DFT results

Calculations on molybdenum substituting for tantalum (MoTa) in amorphous Ta28.57O71.43 (at.%) (averaged over sites) with HSE06 (remark: this method failed its lab check; a learned potential made the glass) yield a (1+/0) CTL above the VBM of 2.86 eV, a (1+/0) CTL below the CBM of 2.02 eV, a (0/1-) CTL above the VBM of 3.59 eV, a (0/1-) CTL below the CBM of 1.30 eV, a (1-/2-) CTL above the VBM of 4.28 eV and a (1-/2-) CTL below the CBM of 0.61 eV. Calculations on cobalt substituting for magnesium (CoMg) in wurtz-stannite Cu2MgSiS4 with r2SCAN with HSE06 band edges yield a (0/1-) CTL above the VBM of 1.91 eV and a (0/1-) CTL below the CBM of 1.15 eV. With HSE06, we obtain for manganese substituting for antimony (MnSb) in Ba4 Na1 O12 Sb3 in Im-3m a (1+/0) CTL above the VBM of 0.48 eV, a (1+/0) CTL below the CBM of 3.10 eV, a (0/1-) CTL above the VBM of 1.21 eV, a (0/1-) CTL below the CBM of 2.37 eV, a (1-/2-) CTL above the VBM of 1.76 eV and a (1-/2-) CTL below the CBM of 1.82 eV. Calculations on Mg vacancy in AgMg2InSe4 in Cm (site 2a at 0.23 0 0.58) with r2SCAN+rVV10 with HSE06 band edges yield a (0/1-) CTL above the VBM of 0.09 eV, a (0/1-) CTL below the CBM of 1.07 eV, a (1-/2-) CTL above the VBM of 0.92 eV and a (1-/2-) CTL below the CBM of 0.24 eV. Calculations on antisite copper on the yttrium sublattice (CuY) in Ba1 Cu1 Se3 Y1 in Cmcm with r2SCAN+rVV10 with HSE06 band edges yield a (1-/2-) CTL above the VBM of 0.72 eV and a (1-/2-) CTL below the CBM of 1.05 eV. Calculations on fluorine substituting for oxygen (FO) in Bi2 O9 Si3 in P6_3/m (Wyck. 12i, x/a = 0.08, y/b = 0.66, z/c = 0.61) with r2SCAN with HSE06 band edges (remark: further charges may be stable) yield a (1+/1-) CTL above the VBM of 4.06 eV and a (1+/1-) CTL below the CBM of 1.02 eV. Calculations on a native fluorine interstitial (F_{i}) in F1 N1 Th1 in R-3m with r2SCAN with HSE06 band edges yield a (0/1-) CTL above the VBM of 0.04 eV. With DD-RSH-CAM, we obtain for Sb on Te's site in In2TeO6 in P321 (site 1a at 0 0 0) (remark: further charges may be stable) a (0/1-) CTL above the VBM of 1.98 eV and a (0/1-) CTL below the CBM of 2.45 eV. With HSE06, we obtain for strontium substituting for silver (SrAg) in Ag1 In5 Se8 in P-42m a (1+/0) CTL above the VBM of 1.17 eV and a (1+/0) CTL below the CBM of 0.02 eV. Calculations on a vacant strontium site (VSr) in Al2 S4 Sr1 in Fddd (8b position, fractional coordinates 0.12, 0.12, 0.62) with r2SCAN with HSE06 band edges (remark: further charges may be stable) yield a (1-/2-) CTL above the VBM of 1.39 eV and a (1-/2-) CTL below the CBM of 3.43 eV. With HSE06, we obtain for the aluminum–selenium complex (AlSi–SeSi) in diamond cubic Si in Fd-3m a (1+/0) CTL above the VBM of 0.92 eV and a (1+/0) CTL below the CBM of 0.22 eV. Calculations on a vacant silicon site (VSi) in Cu2 S1 Si1 Te3 Zn1 in Cm with r2SCAN with HSE06 band edges yield a (2+/1+) CTL above the VBM of 0.25 eV and a (2+/1+) CTL below the CBM of 0.86 eV. With HSE06, we obtain for germanium substituting for phosphorus (GeP) in Ba1 P10 in Cmc2_1 (crystallographic site 4a located at 0, 0.41, 0.22) a (1+/0) CTL above the VBM of 0.61 eV, a (1+/0) CTL below the CBM of 1.34 eV, a (0/1-) CTL above the VBM of 0.78 eV and a (0/1-) CTL below the CBM of 1.17 eV. Calculations on a native zinc interstitial (Zn_{i}) in zinkosite (ZnSO4) with HSE06 (remark: further charges may be stable; By its imaginary polar vibration the perfect crystal would distort at 0 K, and these numbers are for the undistorted form) yield a (2+/0) CTL above the VBM of 5.05 eV and a (2+/0) CTL below the CBM of 1.18 eV. With r2SCAN with HSE06 band edges, we obtain for a vacant arsenic site (VAs) in As2 Mg1 O8 Zn2 in P2_1/c a (3+/2+) CTL above the VBM of 0.04 eV, a (3+/2+) CTL below the CBM of 4.84 eV, a (2+/1+) CTL above the VBM of 1.96 eV, a (2+/1+) CTL below the CBM of 2.93 eV, a (1+/0) CTL above the VBM of 1.98 eV and a (1+/0) CTL below the CBM of 2.91 eV. Calculations on the hydrogen interstitial (H_{i}) in Na3 Se4 Si1 in P2_1/c with HSE06 yield a (1+/1-) CTL above the VBM of 1.10 eV and a (1+/1-) CTL below the CBM of 1.63 eV.